Within DFT (r2SCAN), Na2PbRh2O6 (C2/m) is found to have an E_f of -1.27 eV atom⁻¹. Within DFT (r2SCAN), NdFe2Si2 (I4/mmm) is found to have a cell volume per atom of 16.5 Å^3/atom.